Formula & Space group & Functional & Result \\
\hline
monoclinic In6Mg5 & C2/m & r2SCAN & unscreened intraband plasma energy 6.68 eV; smallest principal value of unscreened ħω_p 5.80 eV; energy of the lowest plasmon mode 11.32 eV; Q_LSP (−ε′/ε″) at 633 nm 1.6; opaque-surface solar absorptance α_sol 15 %; luminous transmittance T_lum for a 10 nm thin film 16 % \\
tetragonal Pb2Tl2Hg & I4/mmm & r2SCAN & unscreened intraband plasma energy 6.76 eV; smallest principal value of unscreened ħω_p 6.53 eV; energy of the lowest plasmon mode 10.46 eV; Q_LSP (−ε′/ε″) at 633 nm 0.87; opaque-surface solar absorptance α_sol 25 %; luminous transmittance T_lum for a 10 nm thin film 17 % \\
tetragonal Ti5SbP2 & I4/mcm & r2SCAN & unscreened intraband plasma energy 2.33 eV; smallest principal value of unscreened ħω_p 2.00 eV; energy of the lowest plasmon mode 19.30 eV; Q_LSP (−ε′/ε″) at 633 nm 0.08; opaque-surface solar absorptance α_sol 45 %; luminous transmittance T_lum for a 10 nm thin film 29 % \\
antiperovskite Pr3InN & Pm-3m & r²SCAN+rVV10 & unscreened intraband plasma energy 3.21 eV; energy of the lowest plasmon mode 0.64 eV; interband absorption edge 0.72 eV; width of the transparent region above the plasmon frequency 0.09 eV; opaque-surface solar absorptance α_sol 49 %; luminous transmittance T_lum for a 10 nm thin film 21 % \\
orthorhombic V2NbTi2B6 & Cmmm & r2SCAN & unscreened intraband plasma energy 3.32 eV; smallest principal value of unscreened ħω_p 2.84 eV; energy of the lowest plasmon mode 22.67 eV; opaque-surface solar absorptance α_sol 44 %; luminous transmittance T_lum for a 10 nm thin film 22 %; hyperbolic bandwidth 0.00 eV \\
orthorhombic IrMo5V6 & Immm & r2SCAN & unscreened intraband plasma energy 5.77 eV; smallest principal value of unscreened ħω_p 5.54 eV; energy of the lowest plasmon mode 11.30 eV; Q_LSP (−ε′/ε″) at 633 nm 0.09; opaque-surface solar absorptance α_sol 34 %; luminous transmittance T_lum for a 10 nm thin film 15 % \\
monoclinic RuNi2CoLa8 & P2/m & r2SCAN & unscreened intraband plasma energy 2.43 eV; smallest principal value of unscreened ħω_p 2.08 eV; energy of the lowest plasmon mode 9.83 eV; opaque-surface solar absorptance α_sol 43 %; luminous transmittance T_lum for a 10 nm thin film 24 %; hyperbolic bandwidth 0.00 eV \\
monoclinic RuV2Ge & P21/m & r2SCAN & unscreened intraband plasma energy 3.32 eV; smallest principal value of unscreened ħω_p 2.08 eV; energy of the lowest plasmon mode 20.61 eV; opaque-surface solar absorptance α_sol 41 %; luminous transmittance T_lum for a 10 nm thin film 14 %; hyperbolic bandwidth 0.00 eV \\
cubic ZnCuNiMg & F-43m & r2SCAN & unscreened intraband plasma energy 7.62 eV; energy of the lowest plasmon mode 13.51 eV; Q_LSP (−ε′/ε″) at 633 nm 0.58; opaque-surface solar absorptance α_sol 29 %; luminous transmittance T_lum for a 10 nm thin film 36 %; average interband ε₂ between 800 and 2500 nm 9.8 \\
Cu3P & P-3m1 & r2SCAN & unscreened intraband plasma energy 3.01 eV; smallest principal value of unscreened ħω_p 2.53 eV; opaque-surface solar absorptance α_sol 49 %; luminous transmittance T_lum for a 10 nm thin film 21 %; average interband ε₂ between 800 and 2500 nm 16 \\
orthorhombic Ga3PtSc4 & Pmm2 & r2SCAN & unscreened intraband plasma energy 3.10 eV; smallest principal value of unscreened ħω_p 1.64 eV; energy of the lowest plasmon mode 13.94 eV; Q_LSP (−ε′/ε″) at 633 nm 0.30; opaque-surface solar absorptance α_sol 43 %; luminous transmittance T_lum for a 10 nm thin film 34 % \\
orthorhombic Al10Ni2Y & Cmcm & r2SCAN & unscreened intraband plasma energy 3.89 eV; smallest principal value of unscreened ħω_p 3.03 eV; energy of the lowest plasmon mode 16.18 eV; Q_LSP (−ε′/ε″) at 633 nm 0.37; opaque-surface solar absorptance α_sol 29 %; luminous transmittance T_lum for a 10 nm thin film 14 % \\
orthorhombic Ga2RhY & Cmcm & r2SCAN & unscreened intraband plasma energy 4.79 eV; smallest principal value of unscreened ħω_p 4.48 eV; energy of the lowest plasmon mode 14.62 eV; Q_LSP (−ε′/ε″) at 633 nm 0.12; opaque-surface solar absorptance α_sol 42 %; luminous transmittance T_lum for a 10 nm thin film 32 % \\
tetragonal IrY2Ge2 & P4/mbm & r2SCAN & unscreened intraband plasma energy 3.19 eV; smallest principal value of unscreened ħω_p 3.11 eV; energy of the lowest plasmon mode 16.52 eV; opaque-surface solar absorptance α_sol 55 %; luminous transmittance T_lum for a 10 nm thin film 30 %; hyperbolic bandwidth 0.00 eV \\
tetragonal Ga4AgSr2Ge3 & P-4m2 & r2SCAN & unscreened intraband plasma energy 4.22 eV; smallest principal value of unscreened ħω_p 1.40 eV; energy of the lowest plasmon mode 13.11 eV; Q_LSP (−ε′/ε″) at 633 nm 0.22; opaque-surface solar absorptance α_sol 38 %; luminous transmittance T_lum for a 10 nm thin film 21 % \\
Y2MgGa3 & Fmmm & r2SCAN & unscreened intraband plasma energy 3.44 eV; smallest principal value of unscreened ħω_p 3.09 eV; energy of the lowest plasmon mode 13.54 eV; opaque-surface solar absorptance α_sol 45 %; luminous transmittance T_lum for a 10 nm thin film 21 %; hyperbolic bandwidth 0.00 eV \\